Computed values

DFT (r2SCAN) run on Mg2AgZn in Pmmm finished: hyperbolic bandwidth = 0.00 eV, mean ε2 over 800–2500 nm (interband only, no Drude term) = 44
DFT (r2SCAN) run on CaSc5Pd6 in Cmmm finished: hyperbolic bandwidth = 0.00 eV, mean ε2 over 800–2500 nm (interband only, no Drude term) = 17
DFT (r2SCAN) run on Au2In3Ga9 in Immm finished: hyperbolic bandwidth = 0.00 eV, mean ε2 over 800–2500 nm (interband only, no Drude term) = 99
DFT (r2SCAN) run on HoPtGa in Pnma finished: hyperbolic bandwidth = 0.00 eV, mean ε2 over 800–2500 nm (interband only, no Drude term) = 39